Calculated properties

crystal, functional, remark, result
film of AlAs(110) on LaTaO4(100), r²SCAN+rVV10, -, separation work 1.30 J/m^2; d_min (film–substrate) 1.84 Å; dipole-induced potential shift at the interface 2.29 eV
"film of Ag(110) on Te2O5(001), fit 3", r²SCAN+rVV10, this method failed a lab check: work of separation, separation work 0.631 J/m^2
film of Ti5Si3(10-10) on MgTi2O5(001), r²SCAN+rVV10, this method failed a lab check: work of separation, separation work 2.83 J/m^2
Fd-3m SrPd2(100) on I4/mcm Ta2B(001), r²SCAN+rVV10, -, separation work 3.33 J/m^2; d_min (film–substrate) 2.55 Å; work function of SrPd2 minus that of Ta2B -1.18 eV
film of RbI(100) on Ca4Bi2O(001), r²SCAN+rVV10, -, separation work 0.25 J/m^2; d_min (film–substrate) 3.47 Å; dipole-induced potential shift at the interface -0.62 eV
I41/a CaMoO4(101) on R-3m Ba3Nb2O8(01-12), r²SCAN+rVV10, -, separation work 1.02 J/m^2; d_min (film–substrate) 2.20 Å; dipole-induced potential shift at the interface 0.12 eV
film of Mo3Si(100) on Ca4Bi2O(001), r²SCAN+rVV10, this method failed a lab check: work of separation, separation work 1.84 J/m^2
LaOCl(001)–TiAl(101) interface, r²SCAN+rVV10, this method failed a lab check: a work of adhesion's change between two substrates, ideal work of separation (W_sep) 0.48 J/m^2; work of adhesion Wad (at most 2γ_metal) 0.48 J/m^2; equilibrium contact angle 140 °
Pm-3m NbO(110) on I-42d AgInS2(101), r²SCAN+rVV10, this method failed a lab check: work of separation, separation work 1.85 J/m^2
film of TiSe2(0001) on FePt(101), r²SCAN+rVV10, -, separation work 1.23 J/m^2; d_min (film–substrate) 2.49 Å; work function of TiSe2 minus that of FePt 0.60 eV
film of BaMg2As2(0001) on ZnO(11-20), r²SCAN+rVV10, -, separation work 1.70 J/m^2; d_min (film–substrate) 1.94 Å; dipole-induced potential shift at the interface -1.13 eV
film of InGaAs2(100) [zincblende (110)] on MgTe2(110), r²SCAN+rVV10, -, separation work 0.740 J/m^2; d_min (film–substrate) 2.64 Å; dipole-induced potential shift at the interface -0.163 eV
film of InSe(0001) [P-6m2] on V2O5(001), r²SCAN+rVV10, -, separation work 0.24 J/m^2; d_min (film–substrate) 2.99 Å
"film of SrPd5(0001) on Sr2ZnN2(001), fit 2", r²SCAN+rVV10, this method failed a lab check: work of separation, separation work 1.58 J/m^2
C2/c Y2MoO6(100) on P63mc ZnO(11-20), r²SCAN+rVV10, -, separation work 1.68 J/m^2; d_min (film–substrate) 1.91 Å; dipole-induced potential shift at the interface -0.329 eV
film of KF(100) on LiBr(100), r²SCAN+rVV10, -, separation work 0.311 J/m^2; d_min (film–substrate) 2.86 Å; dipole-induced potential shift at the interface -1.78 eV
film of Sr2PdO3(001) on SnS2(0001), r²SCAN+rVV10, -, separation work 0.578 J/m^2; d_min (film–substrate) 3.16 Å
"film of Xe(111) on CaMg2As2(0001), fit 2", r²SCAN+rVV10, -, separation work 0.154 J/m^2; d_min (film–substrate) 3.45 Å; dipole-induced potential shift at the interface -0.374 eV
film of Rb2PtCl6(111) on CaF2(111), r²SCAN+rVV10, -, separation work 0.327 J/m^2; d_min (film–substrate) 2.68 Å; dipole-induced potential shift at the interface -0.379 eV
VSi-terminated V3Si(001)–La(111) interface, r²SCAN+rVV10, -, ideal work of separation (W_sep) 2.96 J/m^2; work of adhesion Wad (at most 2γ_metal) 1.70 J/m^2; equilibrium contact angle 0 °; interface spacing 2.42 Å
film of tetragonal MoO2(100) on SiB3(010), r²SCAN+rVV10, this method failed a lab check: work of separation, separation work 2.39 J/m^2
film of Hf2Te(001) on TaRu(101), r²SCAN+rVV10, -, separation work 2.35 J/m^2; d_min (film–substrate) 2.53 Å; work function of Hf2Te minus that of TaRu -1.21 eV
film of CuSe2(010) on Cu2ZnGeSe4(103), r²SCAN+rVV10, this method failed a lab check: work of separation, separation work 0.486 J/m^2
Mo(110) on ScB2(10−11) (aluminium diboride structure), r²SCAN+rVV10, -, ideal work of separation (W_sep) 3.93 J/m^2; work of adhesion Wad (at most 2γ_metal) 3.93 J/m^2; equilibrium contact angle 81 °; interface spacing 1.82 Å